monoclinic PbSr2Te4Zn (P2/m, monoclinic) by PET-OMAD-S (machine-learned potential) → bulk modulus 39 GPa
monoclinic Ca2O6VZr (P21/c, monoclinic) by r2SCAN+U → electrons per atom (filled shells, Zr 4d) 1.9, band centre from the valence band top (filled shells, Zr 4d) -4.38 eV, electrons per atom (filled shells, V 3d) 2.9, band centre from the valence band top (filled shells, V 3d) -3.66 eV, electrons per atom (filled shells, O 2p) 5.1, band centre from the valence band top (filled shells, O 2p) -3.39 eV
trigonal As2MgO6 (P-31m, trigonal) by HSE06+BSE → binding energy of the lowest direct exciton 0.544 eV, energy of the lowest bright exciton 5.082 eV, refractive index at 589 nm with excitons 1.873
cubic CoZn7 (Fm-3m, cubic) by r2SCAN with spin–orbit coupling → orbital moments (spins along a, Co) 0.075 μB
tetragonal Al2MgSe4 (I-4, tetragonal) by r2SCAN+rVV10 shifted to the HSE06 gap → refractive index at 589 nm (across c) 2.36, refractive index at 589 nm (along c) 2.37
hexagonal Sc5Sn4 (P63/mcm, hexagonal) by r2SCAN → states at Fermi level with spin-orbit coupling 0.66 per eV per atom
half-Heusler HfIrSb (F-43m), at 600 K by r2SCAN → frequency below which heat is carried in 100 nm grains (50%) 93 cm-1, frequency below which heat is carried in 100 nm grains (90%) 148 cm-1
orthorhombic FeNiSe2 (Pnnm, orthorhombic) by PBEsol → formation energy -0.2 eV per atom
monoclinic Pt2S2SeSnTe3 (Cm, monoclinic) by HSE06+D3(BJ) (remark: doubtful: it relaxed to a cell whose proportions differ from the given one's by over 8%) → formation energy -0.5 eV per atom
tetragonal Mg3Se5Zn2 (I-4m2, tetragonal) by HSE06 → calculated band gap 3.0 eV
orthorhombic Fe4Mn (Fmmm, orthorhombic) by PBEsol+DMFT at 600 K with a fixed double counting, paramagnetic → paramagnet's gap by DMFT 0.0 eV, largest instantaneous local moment along one axis by DMFT 3.16 μB, lasting local moment by DMFT 2.74 μB
trigonal B2Na3O6Sr (P-3m1, trigonal) by HSE06 → sizes of the largest moments within atomic spheres (O) 0.12 μB